Simulation summary

C36 HfZn2 in P63/mmc, no. 194 / r²SCAN / N_5d(E_F) of Hf in states/(eV·Hf atom) 0.79 / N_3d(E_F) of Zn in states/(eV·Zn atom) 0.014
CaPd6Ga4 in P-6m2 / r²SCAN / N_3d(E_F) of Ca in states/(eV·Ca atom) 0.28 / N_4d(E_F) of Pd in states/(eV·Pd atom) 0.19 / N_4s(E_F) of Ga in states/(eV·Ga atom) 0.059 / N_4p(E_F) of Ga in states/(eV·Ga atom) 0.33
SrIrIn in C2/m, no. 12 / r²SCAN / N_4d(E_F) of Sr in states/(eV·Sr atom) 0.40 / N_5d(E_F) of Ir in states/(eV·Ir atom) 0.74 / N_5s(E_F) of In in states/(eV·In atom) 0.061 / N_5p(E_F) of In in states/(eV·In atom) 0.57
La2RuCu in P21/m, no. 11 / r²SCAN / N_5d(E_F) of La in states/(eV·La atom) 0.65 / N_4f(E_F) of La in states/(eV·La atom) 0.061 / N_4d(E_F) of Ru in states/(eV·Ru atom) 0.29 / N_3d(E_F) of Cu in states/(eV·Cu atom) 0.065
AuGa in Cmcm, no. 63 / r²SCAN / N_5d(E_F) of Au in states/(eV·Au atom) 0.074 / N_4s(E_F) of Ga in states/(eV·Ga atom) 0.093 / N_4p(E_F) of Ga in states/(eV·Ga atom) 0.35
Pr4Bi3 in I-43d, no. 220 / r2SCAN+rVV10 / N_5d(E_F) of Pr in states/(eV·Pr atom) 1.30 / N_6s(E_F) of Bi in states/(eV·Bi atom) 0.008 / N_6p(E_F) of Bi in states/(eV·Bi atom) 0.11
CaMnCuAs2 in I-4m2 / r²SCAN / N_3d(E_F) of Ca in states/(eV·Ca atom) 0.12 / N_3d(E_F) of Mn in states/(eV·Mn atom) 0.13 / N_3d(E_F) of Cu in states/(eV·Cu atom) 0.084 / N_4s(E_F) of As in states/(eV·As atom) 0.014 / N_4p(E_F) of As in states/(eV·As atom) 0.29
LiNpCu2P2 in P-3m1, no. 164 / r²SCAN / N_6d(E_F) of Np in states/(eV·Np atom) 0.18 / N_5f(E_F) of Np in states/(eV·Np atom) 0.19 / N_3d(E_F) of Cu in states/(eV·Cu atom) 0.023 / N_3p(E_F) of P in states/(eV·P atom) 0.057
TiMnSi in P-62m / r²SCAN / N_3d(E_F) of Ti in states/(eV·Ti atom) 0.63 / N_3d(E_F) of Mn in states/(eV·Mn atom) 0.42 / N_3p(E_F) of Si in states/(eV·Si atom) 0.19
Ag5OF4 in I4/m, no. 87 / r²SCAN / N_4d(E_F) of Ag in states/(eV·Ag atom) 0.49 / N_2p(E_F) of O in states/(eV·O atom) 1.19 / N_2p(E_F) of F in states/(eV·F atom) 0.14
Ti2Ta3Nb2 in C2/m, no. 12 / r²SCAN / N_3d(E_F) of Ti in states/(eV·Ti atom) 1.49 / N_5d(E_F) of Ta in states/(eV·Ta atom) 1.06 / N_4d(E_F) of Nb in states/(eV·Nb atom) 1.13
LaNi2Zn9 in I41/amd / r²SCAN / N_5d(E_F) of La in states/(eV·La atom) 1.13 / N_4f(E_F) of La in states/(eV·La atom) 0.16 / N_3d(E_F) of Ni in states/(eV·Ni atom) 0.85 / N_3d(E_F) of Zn in states/(eV·Zn atom) 0.011
CaPd2Ga in P63/mmc / r²SCAN / N_3d(E_F) of Ca in states/(eV·Ca atom) 0.26 / N_4d(E_F) of Pd in states/(eV·Pd atom) 0.16 / N_4s(E_F) of Ga in states/(eV·Ga atom) 0.066 / N_4p(E_F) of Ga in states/(eV·Ga atom) 0.55
CoCuZnGa in P4mm, no. 99 / r²SCAN / N_3d(E_F) of Co in states/(eV·Co atom) 0.67 / N_3d(E_F) of Cu in states/(eV·Cu atom) 0.083 / N_3d(E_F) of Zn in states/(eV·Zn atom) 0.013 / N_4s(E_F) of Ga in states/(eV·Ga atom) 0.054 / N_4p(E_F) of Ga in states/(eV·Ga atom) 0.22
CaAuZnAl2 in I4mm, no. 107 / r²SCAN / N_3d(E_F) of Ca in states/(eV·Ca atom) 0.40 / N_5d(E_F) of Au in states/(eV·Au atom) 0.083 / N_3d(E_F) of Zn in states/(eV·Zn atom) 0.012 / N_3p(E_F) of Al in states/(eV·Al atom) 0.43
RbNaN4 in I41/amd / r²SCAN / N_2p(E_F) of N in states/(eV·N atom) 0.47